Computed values

When NaAgZrS3 [P2_1/m] is calculated with r2SCAN meta-GGA, the unit cell volume (Z = 2) is 263.6 Å³.
We ran HSE06 hybrid DFT on LaAuGa6 [P4/mmm] and found that its unit cell volume is 159.0 Å³ and its number of atoms in the cell is 8.